MoN2 (space group P63/mmc, No. 194)
functional: DFT (r2SCAN)
ρ: 7.27 g/cc
energy relative to the most stable decomposition products: 32 meV atom⁻¹
crystal binding energy relative to isolated atoms: 5.48 eV/atom

NaZnBi (space group P4/nmm)
functional: r2SCAN+rVV10
ρ: 6.51 g/cc
energy relative to the most stable decomposition products: 12 meV atom⁻¹
crystal binding energy relative to isolated atoms: 2.05 eV/atom
DOS at E_F: 0.11 per eV per atom

Zn2SiS4 (space group I-4, No. 82)
functional: r2SCAN+rVV10
ρ: 3.46 g/cc
crystal binding energy relative to isolated atoms: 3.79 eV/atom

RbAg2VS4 (space group P-42m, No. 111)
functional: DFT (PBE)
ρ: 3.18 g/cc
crystal binding energy relative to isolated atoms: 3.61 eV/atom